Computed values

## 2H delafossite silver aluminium oxide
G₀W₀@r²SCAN results
calculated difference between the direct and fundamental G0W0 band gaps without excitonic effects: 1.15 eV